Simulation summary

Within r2SCAN, orthorhombic ordered K₀.₅Na₁.₅PtAs₂ (space group Amm2) is found to have a cell volume of 472.6 Å³ and a number of atoms in the cell of 20.

Within r2SCAN-L, orthorhombic CaPtAuAl₂ (space group Fmm2) is found to have a cell volume (20 atoms) of 393.1 Å³.

Within r2SCAN, monoclinic BaGe(AsO₄)₂ (space group C2/m) is found to have a cell volume of 336.0 Å³ and a number of formula units Z of 2.

Within r2SCAN+rVV10, monoclinic Na₂WO₄ (sodium tungstate) (space group C2/c) is found to have a cell volume (Z = 4) of 349.7 Å³ and a volume per atom of 12.49 Å³.

Within PET-OMat-S (machine-learned potential), orthorhombic SrIrO₃ (space group Imma) is found to have a cell volume of 253.4 Å³ and a number of formula units Z of 4.

rhombohedral Bi₂MgS₄ (space group R3̄m) was studied in r2SCAN+rVV10, where its cell volume (hexagonal axes, 21 atoms) equals 499.2 Å³.

Within MACE-MPA-0 (machine-learned potential), orthorhombic Sr₄SiGeO₈ (space group F222) is found to have a cell volume of 906.9 Å³ and a number of formula units Z of 4.

hexagonal VNbN₂ (space group P6₃/mmc) was studied in PBE, where its cell volume equals 78.17 Å³, its number of formula units Z equals 2 and its volume per atom equals 9.771 Å³.

Within CHGNet 0.3.0 (machine-learned potential), monoclinic Li₄Mn₃FeAs₄O₁₆ (space group Pm) (remark: not the ground state) is found to have a cell volume of 336.7 Å³ and a number of formula units Z of 1.

hexagonal GaNbC₂ (space group P6₃mc) was studied in WC, where its cell volume equals 106.8 Å³, its number of atoms in the cell equals 8 and its volume per atom equals 13.35 Å³.

tetragonal Ti₂Cd (space group I4/mmm) was studied in BEEF-vdW, where its cell volume (Z = 2) equals 111.7 Å³.

cubic HfPdCuIn (space group F4̄3m) was studied in mBEEF, where its cell volume (Z = 4) equals 264.9 Å³.

Within r2SCAN, triclinic Ag₂CdSiTe₂Se₂ (space group P1) is found to have a cell volume of 228.3 Å³ and a number of formula units Z of 1.

KSr7V4O16TeBr (space group P1) was studied in r2SCAN, where its cell volume (30 atoms) equals 552.0 Å³.

tetragonal Ag₄Mg₁₄InSbTe₂₀ (space group I4̄) was studied in r2SCAN+rVV10, where its cell volume (80 atoms) equals 2665 Å³.

MgFeNi2C (space group P4/mmm) was studied in HSE06 (remark: doubtful), where its cell volume (5 atoms) equals 57.67 Å³.